DFT results

compound  space group  case  functional  longest Mg–X distance (X = first-shell neighbor) [Å]  average strain perpendicular to the loading direction [%]
Mg₃O₄Zn  Pmmm  under uniaxial strain of -3% in the [010] direction  r2SCAN  2.132  0.894